Simulation summary

Formula  Space group  Theory  Remark  Result
orthorhombic intermetallic PdNi₂AgCu₂  Cmmm, no. 65  DFT-r2SCAN  another spin order may be lower  net magnetic moment 1.18 μB/formula unit
rhombohedral Ti₃MoSe₆ (titanium molybdenum selenide)  R3̄, no. 148  DFT-PBEsol  another spin order may be lower  net moment 0.63 μB/formula unit
brucite-type cadmium(II) hydroxide  -  r2SCAN+D4  -  magnetic moment 0.00 μB per formula unit
hexagonal FeCo₆Ge (iron cobalt germanide)  P6̄m2, no. 187  DFT-PBEsol  -  magnetic moment per formula unit 10.23 μB
cubic CaCo₃Pd₄O₁₂ (calcium cobalt palladium oxide)  Im3̄, no. 204  r2SCAN+U  -  net moment 0.00 μB/formula unit
tetragonal PaRb₂I₂Cl₄  I4/mmm, no. 139  r2SCAN+rVV10  -  total spin moment 0.00 μB per formula unit
orthorhombic intermetallic GdCoGa₂  Cmmm, no. 65  DFT-r2SCAN  -  magnetic moment per formula unit 0.00 μB
HgPd2Se3  P-3m1  r2SCAN+rVV10  -  magnetic moment per formula unit 0.00 μB
trigonal VZr₇N₈ (vanadium zirconium nitride)  P3̄m1, no. 164  optB88-vdW  another spin order may be lower  total spin moment per formula unit 1.95 μB
hexagonal intermetallic MnAl₆Sn₂  P6̄2m, no. 189  DFT-PBEsol  -  total spin moment 0.48 μB per formula unit
tetragonal Ga₂CuIr₂FeTi₂  P4̄m2, no. 115  BEEF-vdW  other calculations of this phase find no net moment  magnetic moment per formula unit 1.27 μB
rhombohedral intermetallic NiIrZnGa  R3m, no. 160  DFT-r2SCAN  -  magnetic moment 0.00 μB/formula unit
tetragonal Sr₅O₄ (strontium oxide)  P4/nmm, no. 129  r2SCAN+rVV10  -  magnetic moment per formula unit 0.00 μB
O'3-NaNiO2  C2/m  DFT-PBE  in its own antiferromagnetic order  magnetic moment 0.00 μB per formula unit
monoclinic V₂ZrS₂Se₄  C2/m, no. 12  rVV10  another spin order may be lower  magnetic moment 2.09 μB/formula unit
ZrNb5C6  C2/m  DFT-r2SCAN  -  total spin moment 0.00 μB per formula unit
hexagonal Sc₃Bi₂Te (scandium bismuth telluride)  P6₃/mmc, no. 194  DFT-r2SCAN  -  magnetic moment 0.00 μB per formula unit
V2Co3Ni  C2  TM  another spin order may be lower  magnetic moment per formula unit 2.21 μB
tetragonal intermetallic Ti₄Co₂Al₃Ga₃  I4/mmm, no. 139  r2SCAN+SOC  another spin order may be lower  total magnetic moment 1.23 μB/formula unit
Na2SnMn3O8  Cmc21  PBE+U  another spin order may be lower  total magnetic moment 11.00 μB per formula unit
rhombohedral Gd₂B (gadolinium boride)  R3̄m, no. 166  HSE03  another spin order may be lower  magnetic moment 16.13 μB/formula unit
triclinic CaBi₆O₂₀P₄  P1̄, no. 2  r2SCAN+rVV10  -  magnetic moment per formula unit 0.00 μB
monoclinic Be₂B₂PN₅  C2, no. 5  DFT-HSE06  -  magnetic moment per formula unit 0.00 μB
ErCuO2  R-3m  DFT-r2SCAN  4f moments left out  net moment per formula unit 0.00 μB
tetragonal SnZn₃As₂Te₂  P4̄m2, no. 115  r2SCAN+rVV10  -  net magnetic moment 0.00 μB/formula unit
tetragonal MnEu₂Ge₂O₇  P4̄2₁m, no. 113  PBE+U  another spin order may be lower  magnetic moment 19.00 μB/formula unit
tetragonal Li₄LaGe₂ (lithium lanthanum germanide)  P4₂/mnm, no. 136  DFT-r2SCAN  -  magnetic moment per formula unit 0.00 μB
rhombohedral ScLiGe₂O₆  R3̄, no. 148  DFT-r2SCAN  -  total magnetic moment per formula unit 0.00 μB
orthorhombic intermetallic Fe₈Co₄NiPd₃  Pmm2, no. 25  DFT-PBEsol  another spin order may be lower  net magnetic moment 28.80 μB/formula unit
orthorhombic SrCr₂O₄ (strontium chromium oxide)  Cmcm, no. 63  r2SCAN+U  -  net moment per formula unit 0.00 μB
tetragonal Cd₅Ga₂Se₈ (cadmium gallium selenide)  I4̄m2, no. 119  r2SCAN+rVV10  -  total magnetization per formula unit 0.00 μ_B
trigonal caesium sulphide (Cs₂S)  P3̄m1, no. 164  HSE06+D3  -  magnetic moment per formula unit 0.00 μB